When Y3Zn3Al2 (Cmcm, orthorhombic) is calculated with DFT-r2SCAN, the K0 is 73 GPa. We ran DFT-r2SCAN on Tl2Cu3(SeO3)6 (P-1, triclinic) and found that its K0 is 29 GPa. When IrGeAs (P21/c, monoclinic) is calculated with r2SCAN+rVV10, the K0 is 173 GPa. When Ba3BiO (Pm-3m, cubic) is calculated with DFT-r2SCAN, the K0 is 41 GPa.